DFT results

When CuGa3P2Se2 [P-4m2] (at 600 K) is calculated with DFT-r2SCAN, the frequency below which phonons contribute 50% of κ_L in 100 nm grains is 69 cm-1 and the frequency below which phonons contribute 90% of κ_L in 100 nm grains is 123 cm-1.
When CaGeO3 [I41/a] is calculated with DFT-HSE06, the magnetic moment per atom is 0.00 Bohr magnetons per atom.